r2SCAN gives Zr2CN (P4/mmm) a temperature coefficient of resistivity at room temperature of 0.47 % per K, an electrical resistivity at 77 K of 1.0 micro-ohm cm, a lowest 8 nm nanowire resistivity among the three axes at room temperature of 20 micro-ohm cm, a current-weighted average electron MFP ⟨ℓ⟩ at room temperature of 8.7 nm, a Drude relaxation time at room temperature of 9.0 fs and a κe (Wiedemann–Franz, 300 K) of 52 W m-1 K-1.
TASK gives BaSnS2 (P21/m) a directional harmonic mean hole mass ⟨1/mh*⟩⁻¹ of 0.718 m0.
HSE06 predicts that CaLaPdZn (F-43m, No. 216) has an enthalpy of formation of -0.55 eV atom⁻¹.
HSE06 predicts that MgCd3S2Te2 (Cm, No. 8) has a shortest nearest-neighbor distance of 2.451 Å.
r2SCAN gives CaB6O10 (P2_1/c, No. 14) a high-frequency relative permittivity of 2.56, a lattice contribution to the permittivity ε_latt of 2.95, an index of refraction (n) of 1.60, a birefringence of 0.046, a below-bandgap Fresnel reflectance of 0.053 and an optical polarizability of 14.2 Å³ per formula unit.
HSE06 gives Al on Zr's site in Sr7Zr(BO3)6 (R-3) (remark: further charges may be stable) a transition level ε(0/-) measured from the VBM of 0.84 eV and a transition level ε(0/-) measured down from the CBM of 5.02 eV.
r2SCAN+D4 gives C5H8NO3PS (P2_1/c, No. 14) (1.5 GPa) (remark: doubtful) a directional harmonic mean hole mass ⟨1/mh*⟩⁻¹ of 4.068 m0.
r2SCAN gives the (103) surface of LaTi2Rh2 (I4/mmm) a workfunction of 3.31 eV.
r2SCAN predicts that Zr3NiGe2 (Pnma, No. 62) has a resistivity–mean free path product along the worst axis of 42.6 ×10⁻¹⁶ Ω m².
a fit to the RPA's screening (on r2SCAN's bands) predicts that HfOSe (P213) has an inverse screening length of 1.39 Å⁻¹.
r2SCAN gives HfZrSi4C6 (Cm, No. 8) an atomic volume of 12.1 A^3/atom.
r2SCAN predicts that SrZnGe (P-6m2, No. 187) has an atomic volume of 24.7 A^3/atom.
RPBE gives the (010) surface of Sr2Rh3Ge5 (Ibam, No. 72) a RPBE ΔE_ads(*H) of -0.059 eV, a CO adsorption energy (RPBE) of -0.95 eV and a RPBE adsorption energy of H relative to that of CO of 0.89 eV.
a learned potential predicts that amorphous Ga10Ge5Sb5Te80 has a mass density ρm of 5.595 g/cm3, a total atomic number density of 28.367 atoms/nm³ and a mean coordination number (MCN) of 2.671.
LDA predicts that W5Ru3 (Pm, No. 6) (with the lattice vectors of W5Mo3) has a calculated energy gap of 0.00 eV.
r2SCAN+rVV10 predicts that Li3Tl3CdBr8 (R-3m, No. 166) has an average volume of lithium atoms by Bader partitioning of 4.0 Å^3, an average volume of thallium atoms by Bader partitioning of 31.4 Å^3, an average volume of cadmium atoms by Bader partitioning of 17.1 Å^3 and an average volume of bromine atoms by Bader partitioning of 36.7 Å^3.
r2SCAN predicts that MnCu4Al (Cmmm, No. 65) has a log-log slope of magnetic moment versus volume of 0.41 and a modulus of hydrostatic compression of 141 GPa.
r2SCAN gives LaYMg2 (Fm-3m, No. 225) a bulk modulus K of 38 GPa.
r2SCAN+U gives KMnO2 (P2_1/m, No. 11) a stiffness coefficient c44 of 14.9 GPa, a stiffness coefficient c55 of 26.7 GPa, a stiffness coefficient c66 of 16.4 GPa, a stiffness coefficient c15 of -2.6 GPa, a stiffness coefficient c25 of 1.9 GPa and a stiffness coefficient c35 of 11.5 GPa.
r2SCAN gives In6W2TeO18 (P321, No. 150) a D_calc of 7.35 g/cm3, a decomposition energy ΔEd (compound minus competing phases) of 4 meV atom⁻¹ and an atomization energy per atom of 4.98 eV atom⁻¹.
r2SCAN+U+rVV10 predicts that KCoFe2Cl8 (P1, No. 1) has a conduction-band effective mass of 15.00 m0.
r2SCAN+rVV10 gives AgTa4Se6S2 (C2/m, No. 12) a DOS at the Fermi level of 0.34 per eV per atom.
r2SCAN+U gives CaMnF5 (C2/c, No. 15) a mean Bader charge on calcium atoms of 1.72 e, a mean Bader charge on manganese atoms of 2.07 e and a mean Bader charge on fluorine atoms of -0.76 e.
r2SCAN+rVV10 predicts that RbAgZnCl4 (P2_1/m, No. 11) has an effective mass of holes in the b direction of 1.1 m0 and a mh* (∥ c) of 40 m0.